Computed values

Crystal & Space group & Case & Method & Remark & Surface energy γ [J/m²] \\
\hline
Ni3AuSb8 & R-3 & (0001) slab, d_slab = 10.9 Å & r2SCAN+rVV10 & - & 1.29 \\
CdZn7Se8 & F-43m & (331) surface & r²SCAN & - & 0.54 \\
CuIn5Te8 & I-4m2 & (110) slab & r2SCAN+rVV10 & - & 0.56 \\
InAsTe3 & P21/c & (100) surface & r²SCAN & - & 0.06 \\
CdZn3Se4 & Pmn21 & (110) slab & r2SCAN+rVV10 & - & 0.48 \\
ScZrTc4 & P63mc & (20-21) slab & r²SCAN & - & 2.60 \\
InNb3O9 & Pc & (011) slab & r2SCAN+rVV10 & - & 1.23 \\
BaCaSb3 & Pnna & (001) surface & r2SCAN+rVV10 & - & 0.57 \\
NaSbTe2 & R-3m & (10-14) surface & r2SCAN+rVV10 & - & 0.32 \\
TiMo3Ga2C2 & P3m1 & (11-20) slab, d_slab = 7.6 Å & HSE & doubtful: it includes the strain energy of another functional's geometry & 2.53 \\
Mg3Y3IrZn2 & P-62m & (10-10) surface, 6.2 Å film & HSE & doubtful: it includes the strain energy of another functional's geometry & 1.10 \\
monoclinic GeAs & C2/m & (20-1) slab & r2SCAN+D4 & - & 0.14 \\